trigonal LiTlO (space group P3m1) / r2SCAN+rVV10, harmonic / r2SCAN ratio of the top to the bottom of the first phonon gap (1 if gapless): 1.25 / zero-point vibrational energy (ZPVE) from the r2SCAN meta-GGA: 44.7 meV atom⁻¹ / vibrational entropy S_vib at 298 K (r2SCAN): 88.2 J/(mol K)
monoclinic U2Mo3Si4 (space group P2_1/c) / PBEsol, quasi-harmonic to first order, at constant pressure / constant-pressure heat capacity at 300 K calculated with PBEsol: 209.7 J/(mol K)
InAl2SbAs2 (space group I-4m2) / PBEsol / lowest zone-center optical phonon frequency (negative if imaginary): 57.43 cm-1 / mean linear expansion coefficient α at 300 K: 4.460 10⁻⁶/K / macroscopic Grüneisen parameter at 300 K: 0.559 / constant-pressure heat capacity at 300 K: 137.94 J/(mol K) / S_298.15: 200.88 J/(mol K)
cubic NbIrSn (space group F-43m) / PBEsol, quasi-harmonic to first order, at constant pressure / constant-pressure heat capacity at 300 K calculated with PBEsol: 71.4 J/(mol K)
ZrMo (space group Pm-3m) / a learned potential, harmonic, at constant volume, on a structure that the potential relaxed and DFT didn't / harmonic vibrational heat capacity at T = 298 K using a machine-learning force field (MLFF): 48.0 J/(mol K)
tetragonal Fr2PoI4Br2 (space group I4/mmm) / r2SCAN+rVV10, harmonic, at constant volume / r2SCAN harmonic phonon heat capacity at 298 K: 221.4 J/(mol K)
hexagonal AuBe55 (space group P-6), element: Au / r2SCAN, harmonic, at constant volume / r2SCAN harmonic phonon heat capacity at 298 K: 879 J/(mol K)
L12 TiAl3 / PBEsol, quasi-harmonic to first order, at constant pressure / constant-pressure heat capacity at 300 K calculated with PBEsol: 91.2 J/(mol K); vs measured: TiAl3 (I4/mmm): heat capacity = 98.38 J/(mol K) (298 K)